First-principles data

| Formula | Space group | Method | Result |
|---|---|---|---|
| Li2MgMo6CN8 | #160 | r2SCAN | unit cell volume (hexagonal axes, Z = 3) 524.9 Å³ |
| Li2TlAsSe4 | I-42m | HSE06 | unit cell volume 414.8 Å³; number of formula units Z 2 |
| ordered Hf0.5Zr0.5O2 | #11 | PBE | unit cell volume (12 atoms) 136.8 Å³ |
| BiSnTe3 | #160 | r²SCAN+rVV10 | unit cell volume (hexagonal axes, Z = 3) 498.2 Å³; volume per atom 33.21 Å³ |